Simulation summary

Calculations on interstitial P in In7GaP8 in F-43m (in the growth that favours it most) with r2SCAN+rVV10 with HSE06 band edges yield a formation energy for E_F in the middle of the band gap of 2.36 eV.